Calculated properties

carborundum, interstitial Be (Be(i)) diffusion, 4H, q = +2; DFT-HSE06 (remark: this method missed its lab check); (0 0 1) in-plane migration barrier 1.96 eV
Ba3ScRhO6 (#167); r2SCAN shifted to the HSE06 gap; long-wavelength refractive index 2.12; high-frequency dielectric constant ε_∞ 4.48; index of refraction at 589 nm 2.17; static electronic birefringence 0.126; birefringence (λ = 589 nm) 0.146; ν_d 27